DFT results

We ran r²SCAN on Sc2Ru12P7 in #174 and found that its unit cell volume (Z = 1) is 290.4 Å³.
When AlSiTe in R-3m is calculated with optB86b-vdW, the unit cell volume (hexagonal axes, Z = 6) is 489.6 Å³.
We ran PET-OMAD-S (machine-learned potential) on Hg3PAs in P-6m2 and found that its unit cell volume is 126.8 Å³ and its number of formula units Z is 1.
When rock-salt lead selenide is calculated with r²SCAN, the unit cell volume (8 atoms) is 234.9 Å³ and the volume per atom is 29.36 Å³.
We ran rev-vdW-DF2 on CsHSe in I4mm and found that its unit cell volume (6 atoms) is 215.0 Å³.
When In4GaPAs4 in R3m is calculated with r²SCAN, the unit cell volume (hexagonal axes) is 803.5 Å³, the number of formula units Z is 3 and the volume per atom is 26.78 Å³.
When RbSnAs in #156 is calculated with WC, the unit cell volume (Z = 1) is 98.64 Å³ and the volume per atom is 32.88 Å³.
We ran PBEsol on CrTaO4 (chromium tantalate) in #65 and found that its unit cell volume is 128.4 Å³ and its number of formula units Z is 2.
We ran r2SCAN+rVV10 on Li2BaBi4O12 in #12 and found that its unit cell volume is 558.6 Å³ and its number of formula units Z is 2.
We ran PBE on Bi2Ge2S5 in P-3m1 and found that its unit cell volume (9 atoms) is 229.6 Å³.
We ran r²SCAN on rock-salt titanium nitride and found that its unit cell volume (Z = 4) is 75.82 Å³.
We ran r²SCAN on Ti3B in Pmn21 and found that its unit cell volume is 224.3 Å³ and its number of formula units Z is 4.